Simulation summary

TbNi4As2 in P42/mnm by r²SCAN -> elastic constant (C11) 224 GPa, elastic constant (C12) 119 GPa, elastic constant (C13) 127 GPa, elastic constant (C33) 261 GPa, elastic constant (C44) 82.0 GPa, elastic constant (C66) 80.8 GPa
Sr2GaAl in P21/m by r²SCAN -> elastic constant (C44) 23.7 GPa, elastic constant (C55) 15.1 GPa, elastic constant (C66) 15.3 GPa, elastic constant (C15) 8.5 GPa, elastic constant (C25) -1.9 GPa, elastic constant (C35) -4.2 GPa